DFT results

- SnAl$_{2}$La$_{6}$ [Immm]: DFT-r2SCAN energy of formation -0.40 eV/atom
- VCu$_{2}$O$_{3}$ [P2$_{1}$]: r²SCAN+U energy of formation -1.48 eV/atom
- GaIr$_{4}$Pr [Pmma]: DFT-r2SCAN energy of formation -0.56 eV/atom
- DyNd$_{2}$Cs$_{3}$O$_{6}$ [C2/m]: DFT-r2SCAN energy of formation -2.80 eV/atom
- AlZnHf$_{6}$ [Fm$\bar{3}$m]: DFT-r2SCAN energy of formation -0.17 eV/atom
- Cs2ZnCl3F2 [Amm2]: DFT-PBEsol energy of formation -1.78 eV/atom
- NiGeB$_{2}$O$_{6}$ [R$\bar{3}$]: DFT-r2SCAN energy of formation -2.08 eV/atom
- ZnCoSrGe$_{2}$ [I$\bar{4}$m2]: DFT-r2SCAN energy of formation -0.35 eV/atom
- Zr$_{4}$HfC$_{4}$ [C2/m]: DFT-r2SCAN energy of formation -0.96 eV/atom
- C$_{7}$H$_{6}$Br$_{2}$N$_{4}$Zn [P2$_{1}$/c]: r²SCAN+rVV10 energy of formation -0.13 eV/atom
- Sr$_{4}$Ir$_{0.25}$Rh$_{0.75}$O$_{6}$ [R$\bar{3}$c], random solid solution: DFT-r2SCAN energy of formation -2.51 eV/atom
- ordered ZnS$_{0.5}$Se$_{0.25}$Te$_{0.25}$ [P4mm]: DFT-HSE06 (remark: doubtful: it includes the strain energy of another functional's geometry) energy of formation -0.53 eV/atom
- Ru$_{3}$CoMn$_{2}$Ca$_{3}$As$_{6}$ [F222]: DFT-PBEsol energy of formation -0.59 eV/atom
- PdCa$_{2}$Si [Amm2]: OFR2 energy of formation -0.62 eV/atom
- Ti5VC3 [Cmmm]: DFT-r2SCAN energy of formation -0.70 eV/atom
- ordered Mg$_{0.2}$Cd$_{0.8}$Te [R3m]: vdW-DF3-opt1 (remark: doubtful: it includes the strain energy of another functional's geometry) energy of formation -0.46 eV/atom
- Ga$_{2}$AuRhCa [P4/nmm]: DFT-r2SCAN energy of formation -0.66 eV/atom
- Pt$_{6}$Zr$_{2}$B [Fm$\bar{3}$m]: DFT-HSE06 (remark: doubtful: it includes the strain energy of another functional's geometry) energy of formation -0.89 eV/atom
- Cu$_{2}$SrSb$_{2}$O$_{4}$Se$_{2}$ [I4/mmm]: r²SCAN+rVV10 energy of formation -1.29 eV/atom
- Zr$_{2}$HfLu [Cmmm]: BLYP (remark: doubtful: it includes the strain energy of another functional's geometry) energy of formation 0.11 eV/atom
- Pt$_{2}$YSr [Pmn2$_{1}$]: DFT-r2SCAN energy of formation -1.12 eV/atom
- In$_{3}$Bi$_{3}$Se$_{8}$ [R$\bar{3}$m]: r²SCAN+rVV10 energy of formation -0.46 eV/atom
- SrAu2 [P6/mmm]: DFT-r2SCAN energy of formation -0.79 eV/atom
- MnCu2Ag [Fm-3m]: DFT-r2SCAN energy of formation 0.08 eV/atom